Mn3N [P6322] / r²SCAN / total magnetic moment per atom: 0.00 μB/atom
MnNi2Mg3 [P4/mmm] / LDA (remark: not the ground state) / total magnetic moment per atom: 0.00 μB/atom